Simulation summary

C38H36 (space group P-1, triclinic); r2SCAN+rVV10 shifted to the HSE06 gap; refractive index at 589 nm (at 32° from c) 0.00; refractive index at 589 nm (at 53° from a) 1.63; refractive index at 589 nm (at 42° from b) 2.11
AgCl3 (space group R-3m, rhombohedral); r2SCAN+rVV10 shifted to the HSE06 gap; refractive index at 589 nm (across c) 1.92; refractive index at 589 nm (along c) 3.88
Al2O3 (space group Cmc2_1, orthorhombic); r2SCAN shifted to the HSE06 gap; refractive index at 589 nm (along a) 1.54; refractive index at 589 nm (along b) 1.54; refractive index at 589 nm (along c) 1.55; vs observed: Al2O3 (phase not stated): refractive index 1.768 (at 589 nm, in the basal plane, hexagonal); Al2O3 (α, R-3c): refractive index 1.761 (along c)
RhRb4O4 (space group I4/m, tetragonal); r2SCAN shifted to the HSE06 gap; refractive index at 589 nm (across c) 2.15; refractive index at 589 nm (along c) 1.73
ZnCdTe2 (space group P3m1, trigonal); r2SCAN shifted to the HSE06 gap+SOC; refractive index at 589 nm (across c) 2.93; refractive index at 589 nm (along c) 3.02
BaS6 (space group Pbca, orthorhombic); r2SCAN+rVV10 shifted to the HSE06 gap; refractive index at 589 nm (along a) 2.71; refractive index at 589 nm (along b) 2.74; refractive index at 589 nm (along c) 4.03
UMgLi2S4 (space group P2/m, monoclinic); r2SCAN shifted to the HSE06 gap; refractive index at 589 nm (at 44° from c) 2.30; refractive index at 589 nm (at 25° from a) 2.43; refractive index at 589 nm (along b) 2.74
Rb2Bi2PaS6 (space group C2/m); r2SCAN+rVV10 shifted to the HSE06 gap; refractive index at 589 nm (perpendicular to the ab plane) 2.28; refractive index at 589 nm (along a) 2.62; refractive index at 589 nm (along b) 2.63
TlBr2 (space group I41/a); r2SCAN+rVV10 shifted to the HSE06 gap; refractive index at 589 nm (across c) 2.33; refractive index at 589 nm (along c) 2.32
C14H8N6O4Pb (space group P2_12_12, orthorhombic); r2SCAN+rVV10 shifted to the HSE06 gap; refractive index at 589 nm (along a) 2.22; refractive index at 589 nm (along b) 2.24; refractive index at 589 nm (along c) 1.76
PuURbO6 (space group C2/m, monoclinic); r2SCAN shifted to the HSE06 gap; refractive index at 589 nm (at 21° from c) 2.07; refractive index at 589 nm (at 14° from a) 2.14; refractive index at 589 nm (along b) 2.30
Ga2Ba2SiO7 (space group P2_1, monoclinic); r2SCAN shifted to the HSE06 gap; refractive index at 589 nm (along b) 1.74; refractive index at 589 nm (nearly perpendicular to the ab plane) 1.74; refractive index at 589 nm (at 9° from a) 1.76